1. hexagonal GaBaBO$_{3}$F$_{2}$ [#190]: r2SCAN unit cell volume 198.6 Å³, number of atoms in the cell 16
2. LaY2B6 [R-3m]: HSE06 volume of the conventional unit cell (hexagonal axes) 343.2 Å³, number of formula units Z 3, volume per atom 12.71 Å³